Simulation summary

Task: estimate the r²SCAN result for RbCu2TaS4 (space group Pma2, #28).
Answer: net moment 0.00 μB/formula unit

Q: What does r²SCAN+rVV10 give for TlSn2IrS6 (space group R-3)?
A: The net moment is 0.00 μB/formula unit.

Q: What does GGA-PBEsol give for CoNiO4 (space group P2/m, #10) (remark: other calculations of this phase find no net moment)?
A: The net moment is 0.91 μB/formula unit.

Task: estimate the r²SCAN result for skutterudite iridium triarsenide.
Answer: net moment 0.00 μB/formula unit

Q: What does GGA-PBEsol give for MgMnO2 (space group P4/mmm) (remark: not the ground state)?
A: The net moment is 4.56 μB/formula unit.

Task: estimate the r²SCAN result for SmScRu2Si2 (space group Pmn2_1, #31) (remark: 4f moments left out).
Answer: net moment 0.00 μB/formula unit

Q: What does r²SCAN+rVV10 give for Th2OsTe (space group P63/mmc)?
A: The net moment is 0.00 μB/formula unit.

Q: What does r²SCAN give for Sr2RuZnO6 (space group C2/m, #12)?
A: The net moment is 2.0 μB/formula unit.

Task: estimate the HSE result for KH2ClF6 (space group C2/m).
Answer: net moment 0.00 μB/formula unit

Task: estimate the r²SCAN result for AlZr6N8 (space group Fm-3m, #225).
Answer: net moment 0.00 μB/formula unit

Q: What does r²SCAN+rVV10 give for Cs2Cu2TiSe4 (space group P4_2/mcm, #132)?
A: The net moment is 0.00 μB/formula unit.

Q: What does r²SCAN give for PtV4N3 (space group P6_3/mmc, #194)?
A: The net moment is 0.00 μB/formula unit.

Task: estimate the HISS result for Gd4BiSbO4 (space group P4/mmm, #123) (remark: another spin order may be lower).
Answer: net moment 28.00 μB/formula unit

Q: What does r²SCAN give for EuPd (space group Cmcm, #63) (remark: other calculations of this phase find no net moment)?
A: The net moment is 6.96 μB/formula unit.

Q: What does GGA-PBE give for LiPd2FeO4 (space group C2/m, #12) (remark: another spin order may be lower)?
A: The net moment is 2.33 μB/formula unit.

Task: estimate the r²SCAN result for VPdBe (space group Pnma).
Answer: net moment 0.00 μB/formula unit